At the DFT-HSE06 level, Sm4Fe3GeO12 (P-1) shows a theoretical density of 7.40 g cm⁻³ and a signed distance to the hull of all other phases (positive above) of 13 meV atom⁻¹.
According to DFT-r2SCAN, RbCdSb (P213) has a theoretical density of 4.63 g cm⁻³, a signed distance to the hull of all other phases (positive above) of 63 meV atom⁻¹ and a cohesive energy Ec of 1.91 eV/atom.
At the optB86b-vdW level, SiHF3 (trifluorosilane) (R3m) shows a theoretical density of 1.88 g cm⁻³.
According to DFT-r2SCAN, CsBF4 (caesium tetrafluoroborate) (I41/amd) has a theoretical density of 3.57 g cm⁻³, a signed distance to the hull of all other phases (positive above) of -237 meV atom⁻¹ and a cohesive energy Ec of 4.99 eV/atom. In the lab, CsBF4 (barite type, Pnma) shows a density of 3.305 g/cm³.
According to DFT-r2SCAN, Li2MgSi (F-43m) has a theoretical density of 1.72 g cm⁻³, a signed distance to the hull of all other phases (positive above) of 17 meV atom⁻¹ and a cohesive energy Ec of 2.65 eV/atom.
According to r2SCAN+U, Co3Sb2O6 (P-1) has a theoretical density of 4.76 g cm⁻³.
According to r2SCAN+rVV10, GdPtCuZn3 (R3m) has a theoretical density of 11.15 g cm⁻³ and a cohesive energy Ec of 3.82 eV/atom.
At the DFT-PBEsol level, Rb4Au5 (R-3m) shows a theoretical density of 7.74 g cm⁻³ and a Fermi-level density of states of 0.34 per eV per atom.
At the DFT-r2SCAN level, KEuTa2O6 (Fm-3m) shows a theoretical density of 8.38 g cm⁻³, a cohesive energy Ec of 6.65 eV/atom and a Fermi-level density of states of 0.20 per eV per atom.
At the r2SCAN+rVV10 level, Lu2OsCl2 (R-3m) shows a theoretical density of 9.24 g cm⁻³, a signed distance to the hull of all other phases (positive above) of 267 meV atom⁻¹, a cohesive energy Ec of 5.42 eV/atom and a Fermi-level density of states of 0.34 per eV per atom.
At the DFT-PBEsol level, ordered KI0.5Cl0.5 (P4/mmm) shows a theoretical density of 2.651 g cm⁻³, an average nearest-neighbor distance of 3.352 Å, a mean separation ⟨d⟩ between chlorine and its 6 closest neighbors of 3.352 Å and a mean separation ⟨d⟩ between iodine and its 6 closest neighbors of 3.352 Å.
According to DFT-r2SCAN, InMo3Te3 (P63/m) has a theoretical density of 7.10 g cm⁻³, a signed distance to the hull of all other phases (positive above) of -4 meV atom⁻¹ and a cohesive energy Ec of 4.02 eV/atom.
According to DFT-r2SCAN, KCo2Sn2 (I4/mmm) has a theoretical density of 5.90 g cm⁻³, a signed distance to the hull of all other phases (positive above) of 216 meV atom⁻¹, a cohesive energy Ec of 3.30 eV/atom and a Fermi-level density of states of 0.53 per eV per atom.
According to DFT-PBE, CrB-type vanadium monoboride has a theoretical density of 5.65 g cm⁻³, a signed distance to the hull of all other phases (positive above) of -53 meV atom⁻¹, a cohesive energy Ec of 6.67 eV/atom and a Fermi-level density of states of 0.31 per eV per atom. When it is measured, the density is 5.6 g/cm³ (orthorhombic, theoretical density).
At the DFT-r2SCAN level, ottemannite (tin sesquisulfide) (Pnma) shows a theoretical density of 4.46 g cm⁻³, a signed distance to the hull of all other phases (positive above) of -2 meV atom⁻¹ and a cohesive energy Ec of 3.54 eV/atom. As measured, it has a density of 4.806 g/cm³ (ottemannite, calculated from X-ray cell).
At the r2SCAN+rVV10 level, Fe2TiO5 (ferric titanate) (Cc) shows a theoretical density of 4.83 g cm⁻³, a signed distance to the hull of all other phases (positive above) of 33 meV atom⁻¹ and a cohesive energy Ec of 5.94 eV/atom. Experimentally, Fe2TiO5 (pseudobrookite, Cmcm) has a density of 4.39 g/cm³ (mineral specific gravity).
According to DFT-r2SCAN, Li3Y2AsP2 (R3m) has a theoretical density of 3.82 g cm⁻³, a signed distance to the hull of all other phases (positive above) of 16 meV atom⁻¹ and a cohesive energy Ec of 4.16 eV/atom.
At the DFT-r2SCAN level, MgIrBi (F-43m) shows a theoretical density of 10.81 g cm⁻³, a signed distance to the hull of all other phases (positive above) of 79 meV atom⁻¹, a cohesive energy Ec of 3.90 eV/atom and a Fermi-level density of states of 0.65 per eV per atom.
According to r2SCAN+rVV10, Cd3ZnTe4 (Pmn21) has a theoretical density of 5.76 g cm⁻³, a signed distance to the hull of all other phases (positive above) of 6 meV atom⁻¹ and a cohesive energy Ec of 2.48 eV/atom.
At the r2SCAN+rVV10 level, AcB2Cl (Immm) shows a theoretical density of 6.52 g cm⁻³, a cohesive energy Ec of 5.70 eV/atom and a Fermi-level density of states of 0.081 per eV per atom.
According to DFT-r2SCAN, Ag2PbBr4 (I4/mmm) has a theoretical density of 6.03 g cm⁻³ and a signed distance to the hull of all other phases (positive above) of 39 meV atom⁻¹.
According to DFT-r2SCAN, CsVO2(SeO3) (P21) has a theoretical density of 3.84 g cm⁻³, a signed distance to the hull of all other phases (positive above) of -14 meV atom⁻¹ and a cohesive energy Ec of 4.66 eV/atom.
At the DFT-r2SCAN level, TiSi (P4/mmm) shows a theoretical density of 4.41 g cm⁻³, a signed distance to the hull of all other phases (positive above) of 276 meV atom⁻¹, a cohesive energy Ec of 5.20 eV/atom and a Fermi-level density of states of 0.48 per eV per atom. As measured, TiSi (FeB type, Pnma) has a density of 4.34 g/cm³.
According to DFT-PBE, LiZrCuP2 (P3m1) has a theoretical density of 4.67 g cm⁻³, a signed distance to the hull of all other phases (positive above) of 10 meV atom⁻¹, a cohesive energy Ec of 4.50 eV/atom and a Fermi-level density of states of 0.11 per eV per atom.
According to DFT-PBEsol, Er11Au3 (P21/m) has a theoretical density of 11.15 g cm⁻³ and a Fermi-level density of states of 1.01 per eV per atom.
According to r2SCAN+rVV10, SrIrPH (P-6m2) has a theoretical density of 8.33 g cm⁻³, a cohesive energy Ec of 4.52 eV/atom and a Fermi-level density of states of 0.591 per eV per atom.
According to DFT-r2SCAN, Cu2SeO4 (I-42d) (no spin) has a theoretical density of 3.17 g cm⁻³ and a cohesive energy Ec of 3.53 eV/atom.
According to r2SCAN+rVV10, BeSO4 (beryllium sulfate) (I-4) has a theoretical density of 2.58 g cm⁻³, a signed distance to the hull of all other phases (positive above) of -174 meV atom⁻¹ and a cohesive energy Ec of 5.08 eV/atom. Measurements on BeSO4 (I-4) find a density of 2.44 g/cm³ (α, tetragonal).
At the DFT-r2SCAN level, Cs2AgNbSe4 (Fddd) shows a theoretical density of 4.53 g cm⁻³, a signed distance to the hull of all other phases (positive above) of 14 meV atom⁻¹ and a cohesive energy Ec of 3.73 eV/atom.
At the DFT-r2SCAN level, TbTa4C5 (R-3m) shows a theoretical density of 13.16 g cm⁻³, a signed distance to the hull of all other phases (positive above) of -3 meV atom⁻¹ and a Fermi-level density of states of 0.26 per eV per atom.
According to DFT-r2SCAN, HgF (mercurous fluoride) (I4/mmm) has a theoretical density of 9.87 g cm⁻³, a signed distance to the hull of all other phases (positive above) of -102 meV atom⁻¹ and a cohesive energy Ec of 2.03 eV/atom. Experiment gives it a density of 8.73 g/cm³.
At the DFT-r2SCAN level, V5S4 (I4/m) shows a theoretical density of 5.04 g cm⁻³ and a Fermi-level density of states of 0.60 per eV per atom.